Simulation summary

- UCe₂Li₃Se₆ [C2/m, no. 12]: HSE06 theoretical energy band gap 0.98 eV